Calculated properties

## ordered MgBe₃Te₁.₅Se₂.₅ (P1, #1)
derived from a search for surface states (r2SCAN+rVV10) results
remark: may differ on a face or cut of like energy
share of the crystal's semilocal gap that the face keeps: 96 %